When ScZr2SnC (P4/mmm) is calculated with r²SCAN, the wavelength at the reflectance minimum is 490 nm and the R_min at the reflectivity dip is 40 %.
We ran G0W0 from PBEsol on Ni3Cu (I4/mmm) and found that its electron lifetime at 2 eV (G0W0 on PBEsol) is 4.9 fs, its electron IMFP at 2 eV from PBEsol-based G0W0 is 5.6 nm, its electron IMFP at 5 eV from PBEsol-based G0W0 is 1.9 nm, its PBEsol+G0W0 quasiparticle lifetime of holes 2 eV below the Fermi level is 1.5 fs, its hot-hole inelastic scattering length at 2 eV by G0W0 starting from PBEsol is 0.3 nm and its majority-to-minority electron IMFP ratio λ↑/λ↓ at 2 eV from G₀W₀ with a PBEsol starting point is 2.9.
We ran r²SCAN+rVV10 on K3LiPa3Se8 (R-3m) and found that its abs(C_Q) for Li is 0.025 MHz and its highest ν_NQR(Li) is 0.012 MHz.
We ran r²SCAN with HSE06 band edges on H(i) in Cu2CdSiSeS3 (Cm) (in the growth that favours it most) (remark: further charges may be stable) and found that its defect formation energy E^f for a mid-gap Fermi level is 1.85 eV.
We ran HSE on a lithium cuprate(001) slab (C2/m) (Li termination above O, from the bulk band edges) and found that its E_vac − E_CBM is 0.59 eV.
We ran r²SCAN on Dy2Sn2O7 (Fd-3m) and found that its modulus of rigidity (G) is 104 GPa and its tensile modulus is 264 GPa.
We ran r²SCAN on MgNi2-type TaZn2 and found that its plasma frequency is 2.77 eV, its Fermi-surface rms average of v_F is 3.92 ×10⁵ m/s, its ρ·λ is 27.4 ×10⁻¹⁶ Ω m², its plasma frequency along the direction where it is lowest is 2.69 eV, its largest principal value of ω_p is 2.94 eV and its resistivity–mean free path product along the best axis is 23.9 ×10⁻¹⁶ Ω m².
We ran r²SCAN+rVV10 on BaCdI4 (I41/amd) and found that its mean net atomic charge of Ba from Bader analysis is 1.53 e, its mean net atomic charge of Cd from Bader analysis is 0.85 e and its mean net atomic charge of I from Bader analysis is -0.59 e.
We ran r²SCAN on ScZrAl2 (P4/mmm) and found that its number of electrons in occupied 3d states per Sc atom is 1.9, its Sc 3d-band center vs. E_F (occupied states) is -1.59 eV, its number of electrons in occupied 4d states per Zr atom is 3.2, its Zr 4d-band center vs. E_F (occupied states) is -1.83 eV, its number of electrons in occupied 3p states per Al atom is 2.3 and its Al 3p-band center vs. E_F (occupied states) is -2.60 eV.
We ran r²SCAN on GdHfF7 (P2_1) and found that its cell volume per atom is 15.8 Å3/atom.
When a RuPdGa2(110) slab (P4/mmm) (10.8 Å film) is calculated with r²SCAN, the vacuum work function is 4.82 eV.
When PdNb2S6 (C2/m) (-2% uniaxial strain along [010]) is calculated with rVV10, the density of states within about 0.2 eV of the Fermi energy is 0.171 states/eV per atom, the energy difference ΔE with respect to the unstrained lattice is 3.772 meV atom⁻¹ and the uniaxial stress (tension positive) is -3.068 GPa.
When the NiSi2/In2AsP(001) interface is calculated with r²SCAN, the interface energy is 0.99 J/m^2.
When Ir2InB (Imm2) is calculated with r²SCAN, the elastic constant C11 is 428 GPa, the elastic constant C12 is 104 GPa, the elastic constant C13 is 162 GPa, the elastic constant C22 is 419 GPa, the elastic constant C23 is 121 GPa and the elastic constant C33 is 401 GPa.
When Sr2CaAg3 (P-3m1) is calculated with PET-OMAD-S (machine-learned potential) (remark: without LO-TO splitting), the highest phonon wavenumber at q = 0 (without LO–TO splitting) is 161 cm⁻¹.
We ran r²SCAN+SOC on K3Y2BiO6 (C2/m) and found that its spin splitting ΔE_VB is 0.00 meV, its spin-splitting parameter α of the valence band is 0.00 eV Å, its conduction-band spin splitting is 0.00 meV and its spin-splitting coefficient α_CB is 0.00 eV Å.